We ran SevenNet-l3i5 (machine-learned potential) on Nb3Sn in Pm-3m and found that its volume of the unit cell (4 atoms) is 76.26 Å³.
When ScTa2Al4 in I4/mmm is calculated with DFT-r2SCAN, the volume of the unit cell (14 atoms) is 246.9 Å³.
We ran DFT (LDA) on PtAu in Pm-3m and found that its volume of the unit cell (Z = 1) is 31.29 Å³.
When rhombohedral Cr2Se3 is calculated with DFT-r2SCAN, the volume of the unit cell (hexagonal axes, 30 atoms) is 614.4 Å³.
When Sn4GeTe5 in I4 is calculated with DFT (LDA), the volume of the unit cell (20 atoms) is 595.1 Å³.
When BiRhTe in P2_13 is calculated with DFT-r2SCAN, the volume of the unit cell is 283.2 Å³ and the number of atoms in the cell is 12.
When Rb2NiMnBr6 in Fm-3m is calculated with r²SCAN+U+rVV10, the volume of the unit cell (Z = 4) is 1134 Å³.
We ran DFT-r2SCAN on MgAl6SiAs8 in P-421m and found that its volume of the unit cell is 734.4 Å³, its number of atoms in the cell is 32 and its volume per atom is 22.95 Å³.
When Nb5W3 in Cmmm is calculated with DFT-HSE06, the volume of the unit cell (Z = 2) is 270.0 Å³ and the volume per atom is 16.87 Å³.
We ran DFT-PBEsol on Pb2CdS2Se in P-3m1 and found that its volume of the unit cell (Z = 1) is 146.3 Å³.
We ran PET-OMat-S (machine-learned potential) on La2Ni2Au in Cmmm and found that its volume of the unit cell is 217.2 Å³, its number of atoms in the cell is 10 and its volume per atom is 21.72 Å³.
When Pb5(PO4)3Cl in P6_3/m is calculated with r²SCAN+D4, the volume of the unit cell (42 atoms) is 636.7 Å³.
When Zn31GeO16S16 in C2 is calculated with r²SCANh, the volume of the unit cell is 1956 Å³ and the number of atoms in the cell is 128.
We ran DFT-PBE on Y2InN3 in C2/m and found that its volume of the unit cell (Z = 4) is 341.0 Å³.
We ran DFT-r2SCAN on RuAgCu2 in P3m1 and found that its volume of the unit cell (4 atoms) is 54.37 Å³.
When In2B2N3As in P3m1 is calculated with rev-vdW-DF2, the volume of the unit cell is 122.6 Å³ and the number of atoms in the cell is 8.
We ran PET-OMAD-S (machine-learned potential) on HfPd2Si2 in I4/mmm and found that its volume of the unit cell (10 atoms) is 153.2 Å³.
We ran r²SCAN+D4 on BaTi4O9 in Pmmn and found that its volume of the unit cell (28 atoms) is 346.4 Å³ and its volume per atom is 12.37 Å³.
We ran DFT-PBEsol on Ba2CaRuSe6 in C2/m and found that its volume of the unit cell (20 atoms) is 535.1 Å³ and its volume per atom is 26.75 Å³.
We ran PBEsol0 on Cs2CeCl6 in Fm-3m and found that its volume of the unit cell is 1175 Å³, its number of formula units Z is 4 and its volume per atom is 32.64 Å³.
We ran MACE-MPA-0+D3(BJ) (machine-learned potential) on delafossite CuInO2 in R-3m and found that its volume of the unit cell (hexagonal axes) is 168.5 Å³ and its number of atoms in the cell is 12.
When AgAlS2 in P3m1 is calculated with AM05, the volume of the unit cell (4 atoms) is 71.69 Å³.
When OsSi2 in Cmce is calculated with DFT-r2SCAN, the volume of the unit cell (Z = 16) is 677.8 Å³ and the volume per atom is 14.12 Å³.
When WCu3 in Fm-3m is calculated with DFT-r2SCAN, the volume of the unit cell is 201.6 Å³, the number of atoms in the cell is 16 and the volume per atom is 12.60 Å³.
We ran DFT-r2SCAN on SrMg2Zn2 in I4/mmm and found that its volume of the unit cell is 239.6 Å³ and its number of formula units Z is 2.
When PbRu2NbO6 in P4/mmm is calculated with DFT-PBEsol, the volume of the unit cell is 114.6 Å³ and the number of formula units Z is 1.
We ran HISS on layered perovskite Rb2MnF4 and found that its volume of the unit cell is 249.3 Å³, its number of formula units Z is 2 and its volume per atom is 17.81 Å³.
We ran DFT-PBEsol on RbMgSb in P4/nmm and found that its volume of the unit cell is 199.7 Å³, its number of atoms in the cell is 6 and its volume per atom is 33.29 Å³.
When Hg3ZnSe4 in R3m is calculated with DFT-r2SCAN, the volume of the unit cell (hexagonal axes) is 666.3 Å³, the number of atoms in the cell is 24 and the volume per atom is 27.76 Å³.
When Ga2AlIn2As5 in R3m is calculated with HISS, the volume of the unit cell (hexagonal axes) is 738.3 Å³, the number of formula units Z is 3 and the volume per atom is 24.61 Å³.
When Ca2Pd2Ag3 in C2/m is calculated with DFT-r2SCAN, the volume of the unit cell (Z = 2) is 290.1 Å³.
When CoRhPt in I4mm is calculated with DFT-r2SCAN, the volume of the unit cell (Z = 2) is 81.42 Å³ and the volume per atom is 13.57 Å³.